- MnIr5 in Amm2: r²SCAN largest magnetic moment from the spin density integrated over an atomic sphere 3.45 μ_B
- C$_{20}$H$_{14}$Cl$_{2}$ in P2$_{1}$/c, No. 14: r²SCAN+rVV10 electric field gradient V$_{zz}$ at Cl 34.3 ×10²¹ V/m², (V$_{xx}$ − V$_{yy}$)/V$_{zz}$ at the Cl site 0.10, unsigned quadrupole coupling constant (QCC) of Cl 67.7 MHz, highest Cl NQR frequency 33.9 MHz
- BaPdS$_{2}$O$_{8}$ in C2/m, No. 12: HSE06 ε$_{inf}$ 2.69, refractive index (RI) 1.64, birefringence δ 0.217, reflectance R (hν < E$_{g}$) 0.059, electronic polarizability α$_{e}$ 16.2 Å³ per formula unit
- Ag2CuGeS4 in I-4: PBEsol wavenumber of the lowest-lying optical phonon at the Brillouin zone centre (negative if imaginary) 44.94 1/cm, 300 K lattice-scattering resistivity in the basal plane 75.79 micro-ohm cm, phonon-limited resistivity along the c axis at room temperature 87.23 micro-ohm cm, electron-phonon mass enhancement parameter λ 0.433, electronic mean free path ℓ at room temperature 3.734 nm